HfNbSnS6 (R3, no. 146); r2SCAN meta-GGA; calculated E_gap 0.00 eV
CuMnOsO6 (P-31c, no. 163); r2SCAN+U; calculated E_gap 0.00 eV
Eu3SnI8 (R-3m, no. 166); r2SCAN+rVV10; calculated E_gap 0.27 eV
Ta4SeS11 (Pm); DFT-LDA; calculated E_gap 0.00 eV
La2ScCo9 (R-3m, no. 166); HSE06 hybrid DFT; calculated E_gap 0.00 eV
Cd2SnS3 (P-3m1, no. 164); DFT (PBEsol); calculated E_gap 0.00 eV
Sc2NiPtPd2ZnCd (I212121, no. 24); r2SCAN meta-GGA; calculated E_gap 0.00 eV
Na5AuP2 (P63/mmc, no. 194); HSE06 hybrid DFT; calculated E_gap 1.00 eV